First-principles data

At the DFT-r2SCAN level, Rb2AgInF6 (space group Fm-3m, No. 225) shows a unit cell volume (40 atoms) of 709.2 Å³.

According to rev-vdW-DF2, W2Ti2Se3Te5 (space group P3m1) has a unit cell volume of 292.9 Å³ and a number of atoms in the cell of 12.

According to DFT-HSE06, Cs4Na4Tl4BiSb3 (space group R3m, No. 160) has a unit cell volume (hexagonal axes, 48 atoms) of 1960 Å³.

According to PET-OMat-S (machine-learned potential), B20 RuSi has a unit cell volume (8 atoms) of 106.1 Å³.